With DFT-r2SCAN, we obtain for a (2 1 1)-oriented surface of Pd2AuPb (P4/mmm) a work function of 4.42 eV.